Compound  Symmetry  Functional  Remark  Result
Zn₂Sn₂SbAs₃  C2  HSE06 with spin–orbit coupling  -  undoped σ/τ along the least conducting axis at 300 K 6.2e-05 ×10¹⁸ per Ω m s; undoped σ/τ along the least conducting axis at 600 K 0.018 ×10¹⁸ per Ω m s; undoped σ/τ along the least conducting axis at 900 K 0.15 ×10¹⁸ per Ω m s
CaP₂  P2₁/c  r²SCAN with spin–orbit coupling  The undoped crystal's own electrons and holes change the coefficient by 10 μV/K or more up to 10¹⁸ per cm³ at 900 K, and the second set's often at heavier doping and lower temperature too. Those values hang on the gap, and on giving electrons and holes the same relaxation time. r2SCAN usually makes a gap too narrow. HSE06 gives these bands a gap of 1.52 eV  undoped electrical conductivity over relaxation time at 600 K 0.00018 ×10¹⁸ per Ω m s; undoped electrical conductivity over relaxation time at 900 K 0.011 ×10¹⁸ per Ω m s
CaRh₂B₂  Fddd  HSE06 with spin–orbit coupling  -  σ_a/τ (undoped, 300 K) 110 ×10¹⁸ per Ω m s; σ_a/τ (undoped, 600 K) 110 ×10¹⁸ per Ω m s; σ_a/τ (undoped, 900 K) 110 ×10¹⁸ per Ω m s; ratio of b-axis electrical conductivity to relaxation time at 300 K without doping 130 ×10¹⁸ per Ω m s; ratio of b-axis electrical conductivity to relaxation time at 600 K without doping 130 ×10¹⁸ per Ω m s; ratio of b-axis electrical conductivity to relaxation time at 900 K without doping 140 ×10¹⁸ per Ω m s
Sr3CrN3  P63/m  r²SCAN with spin–orbit coupling  The undoped crystal's own electrons and holes change the coefficient by 10 μV/K or more up to 10²⁰ per cm³ at 300 K, up to 10²¹ at 600 K and up to 10²¹ at 900 K, and the second set's often at heavier doping and lower temperature too. Those values, of which some even have their sign reversed, hang on the overlap, and on giving electrons and holes the same relaxation time. r2SCAN can close a real gap. HSE06 gives these bands no gap  undoped electrical conductivity over relaxation time at 300 K 34 ×10¹⁸ per Ω m s; undoped electrical conductivity over relaxation time at 600 K 34 ×10¹⁸ per Ω m s; undoped electrical conductivity over relaxation time at 900 K 33 ×10¹⁸ per Ω m s
CuHg₂GaS₄  I4̄  HSE06 with spin–orbit coupling  -  σ_a/τ (undoped, 600 K) 0.00045 ×10¹⁸ per Ω m s; σ_a/τ (undoped, 900 K) 0.020 ×10¹⁸ per Ω m s; ratio of c-axis electrical conductivity to relaxation time at 600 K without doping 0.00042 ×10¹⁸ per Ω m s; ratio of c-axis electrical conductivity to relaxation time at 900 K without doping 0.018 ×10¹⁸ per Ω m s
perovskite barium zirconium sulfide  -  HSE06 with spin–orbit coupling  -  σ_a/τ (undoped, 900 K) 0.00024 ×10¹⁸ per Ω m s; ratio of b-axis electrical conductivity to relaxation time at 900 K without doping 0.00034 ×10¹⁸ per Ω m s; ratio of c-axis electrical conductivity to relaxation time at 900 K without doping 0.00022 ×10¹⁸ per Ω m s
vanadium nitride  I4₁md  HSE06 with spin–orbit coupling  -  σ_a/τ (undoped, 300 K) 0.0050 ×10¹⁸ per Ω m s; σ_a/τ (undoped, 600 K) 0.41 ×10¹⁸ per Ω m s; σ_a/τ (undoped, 900 K) 2.4 ×10¹⁸ per Ω m s; ratio of c-axis electrical conductivity to relaxation time at 300 K without doping 0.0033 ×10¹⁸ per Ω m s; ratio of c-axis electrical conductivity to relaxation time at 600 K without doping 0.27 ×10¹⁸ per Ω m s; ratio of c-axis electrical conductivity to relaxation time at 900 K without doping 1.6 ×10¹⁸ per Ω m s
BaSb₃  C2/m  HSE06 with spin–orbit coupling  -  undoped σ/τ along the least conducting axis at 300 K 13 ×10¹⁸ per Ω m s; undoped σ/τ along the least conducting axis at 600 K 15 ×10¹⁸ per Ω m s; undoped σ/τ along the least conducting axis at 900 K 17 ×10¹⁸ per Ω m s
Ga₂SeS₂  Imm2  HSE06 with spin–orbit coupling  -  undoped electrical conductivity over relaxation time at 900 K 0.00021 ×10¹⁸ per Ω m s
Cd₂SeS  P3m1  r²SCAN with spin–orbit coupling  -  σ_a/τ (undoped, 600 K) 4.8e-05 ×10¹⁸ per Ω m s; σ_a/τ (undoped, 900 K) 0.0039 ×10¹⁸ per Ω m s; ratio of c-axis electrical conductivity to relaxation time at 600 K without doping 4.5e-05 ×10¹⁸ per Ω m s; ratio of c-axis electrical conductivity to relaxation time at 900 K without doping 0.0037 ×10¹⁸ per Ω m s
Be2Sn2As3P  C2  r²SCAN with spin–orbit coupling  The undoped crystal's own electrons and holes change the coefficient by 10 μV/K or more up to 10¹⁸ per cm³ at 900 K, and the second set's often at heavier doping and lower temperature too. Those values hang on the gap, and on giving electrons and holes the same relaxation time. r2SCAN usually makes a gap too narrow. HSE06 gives these bands a gap of 1.26 eV  undoped electrical conductivity over relaxation time at 600 K 0.00069 ×10¹⁸ per Ω m s; undoped electrical conductivity over relaxation time at 900 K 0.027 ×10¹⁸ per Ω m s
TeSe₂  P2₁  HSE06 with spin–orbit coupling  -  undoped electrical conductivity over relaxation time at 600 K 3.7e-05 ×10¹⁸ per Ω m s; undoped electrical conductivity over relaxation time at 900 K 0.0044 ×10¹⁸ per Ω m s
PbSn₃Te₄  Cmmm  r²SCAN with spin–orbit coupling  The undoped crystal's own electrons and holes change the coefficient by 10 μV/K or more up to 10¹⁸ per cm³ at 300 K, up to 10¹⁹ at 600 K and up to 10²⁰ at 900 K, and the second set's often at heavier doping and lower temperature too. Those values hang on the gap, and on giving electrons and holes the same relaxation time. r2SCAN usually makes a gap too narrow. HSE06 gives these bands a gap of 0.05 eV  ratio of c-axis electrical conductivity to relaxation time at 600 K without doping 3.3 ×10¹⁸ per Ω m s; ratio of c-axis electrical conductivity to relaxation time at 900 K without doping 7.6 ×10¹⁸ per Ω m s
SrGe₃S₄  Pm  HSE06 with spin–orbit coupling  -  undoped electrical conductivity over relaxation time at 600 K 6.2e-05 ×10¹⁸ per Ω m s; undoped electrical conductivity over relaxation time at 900 K 0.0049 ×10¹⁸ per Ω m s
orthorhombic PdSe2  Pbca  r²SCAN with spin–orbit coupling  The undoped crystal's own electrons and holes change the coefficient by 10 μV/K or more up to 10²⁰ per cm³ at 300 K, up to 10²⁰ at 600 K and up to 10²⁰ at 900 K, and the second set's often at heavier doping and lower temperature too. Those values, of which some even have their sign reversed, hang on the overlap, and on giving electrons and holes the same relaxation time. r2SCAN can close a real gap. HSE06 gives these bands a gap of 0.57 eV  ratio of c-axis electrical conductivity to relaxation time at 300 K without doping 3.8 ×10¹⁸ per Ω m s; ratio of c-axis electrical conductivity to relaxation time at 600 K without doping 9.2 ×10¹⁸ per Ω m s; ratio of c-axis electrical conductivity to relaxation time at 900 K without doping 16 ×10¹⁸ per Ω m s
Ruddlesden–Popper Cs₂SnI₂Cl₂  -  HSE06 with spin–orbit coupling  -  σ_a/τ (undoped, 900 K) 0.00013 ×10¹⁸ per Ω m s